Calculated properties

h-BaTiO3, F on the O site (FO), site 6h at 0.52 0.04 0.25, in the growth that favours it most by r²SCAN with HSE06 band edges (remark: further charges may be stable; The perfect crystal gains by a distortion that a defect or a carrier set off in another calculation, so it is probably unstable at 0 K, and these numbers are for the undistorted form; Its formation energy is below zero at every Fermi level, so either the crystal takes up this defect in bulk, or a competing phase that would limit it isn't listed) => formation energy with Fermi level at valence band top (charge +1) -3.56 eV
BaLa2ZnO5 (I4/mcm), K on Ba's site, in the growth that favours it most by r²SCAN with HSE06 band edges => formation energy with Fermi level at valence band top (charge +1) 1.07 eV, formation energy with Fermi level at valence band top (charge 0) 1.17 eV, formation energy with Fermi level at valence band top (charge -1) 1.66 eV
Sn(PF6)F (P1), F interstitial (F_i), in the growth that favours it most by r²SCAN+rVV10 with HSE06 band edges => formation energy with Fermi level at valence band top (charge +1) -0.93 eV, formation energy with Fermi level at valence band top (charge 0) 2.09 eV, formation energy with Fermi level at valence band top (charge -1) 4.61 eV
wurtzite-stannite Cu2ZnGeS4, Sb on the Ge site (SbGe), in the growth that favours it most by r²SCAN with HSE06 band edges => formation energy with Fermi level at valence band top (charge +1) 0.90 eV, formation energy with Fermi level at valence band top (charge 0) 1.60 eV, formation energy with Fermi level at valence band top (charge -1) 2.75 eV
SrSn3S4 (Pm), N on the S site (NS), site 1b at 0.82 0.5 0.46, in the growth that favours it most by r²SCAN+rVV10 with HSE06 band edges => formation energy with Fermi level at valence band top (charge 0) 2.13 eV, formation energy with Fermi level at valence band top (charge -1) 2.14 eV
Zn3Mo2O9 (P21/m), H at an interstitial site (H_i), in the growth that favours it most by r²SCAN with HSE06 band edges => formation energy with Fermi level at valence band top (charge +1) -1.67 eV, formation energy with Fermi level at valence band top (charge 0) 1.72 eV, formation energy with Fermi level at valence band top (charge -1) 5.37 eV, formation energy with Fermi level at valence band top (charge -2) 10.28 eV
kyanite-type Al2GeO5, O interstitial (O_i), in the growth that favours it most by r²SCAN with HSE06 band edges => formation energy with Fermi level at valence band top (charge +2) 2.02 eV, formation energy with Fermi level at valence band top (charge +1) 2.49 eV, formation energy with Fermi level at valence band top (charge 0) 4.00 eV, formation energy with Fermi level at valence band top (charge -1) 8.13 eV, formation energy with Fermi level at valence band top (charge -2) 11.42 eV
Pb2B2O5 (P1), N on O's site, site 1a at 0.3 0.27 0.84, in the growth that favours it most by r²SCAN with HSE06 band edges => formation energy with Fermi level at valence band top (charge +2) 1.18 eV, formation energy with Fermi level at valence band top (charge +1) 1.67 eV, formation energy with Fermi level at valence band top (charge 0) 2.84 eV, formation energy with Fermi level at valence band top (charge -1) 4.52 eV
Dy2O3 (P-3m1), Dy interstitial (Dy_i), in the growth that favours it most by r²SCAN with HSE06 band edges => formation energy with Fermi level at valence band top (charge +3) -7.16 eV, formation energy with Fermi level at valence band top (charge +2) -3.00 eV, formation energy with Fermi level at valence band top (charge +1) 1.48 eV, formation energy with Fermi level at valence band top (charge 0) 6.47 eV, formation energy with Fermi level at valence band top (charge -1) 11.95 eV
2H-WS2, B on the S site (BS), in the growth that favours it most by r²SCAN+rVV10 with HSE06 band edges => formation energy with Fermi level at valence band top (charge 0) 3.44 eV, formation energy with Fermi level at valence band top (charge -1) 3.54 eV
Zn3In2Se6 (R3), vacancy on the In sublattice (VIn), site 3a at 0 0 0.5, in the growth that favours it most by r²SCAN+rVV10 with HSE06 band edges (remark: further charges may be stable) => formation energy with Fermi level at valence band top (charge +3) 1.77 eV, formation energy with Fermi level at valence band top (charge +2) 1.61 eV, formation energy with Fermi level at valence band top (charge +1) 1.97 eV, formation energy with Fermi level at valence band top (charge 0) 2.48 eV, formation energy with Fermi level at valence band top (charge -1) 2.99 eV, formation energy with Fermi level at valence band top (charge -2) 4.03 eV
BiSb3O9 (P21/m), Pb on the Bi site (PbBi), in equilibrium with the phases into which the crystal would decompose by r²SCAN with HSE06 band edges => formation energy with Fermi level at valence band top (charge -1) 2.99 eV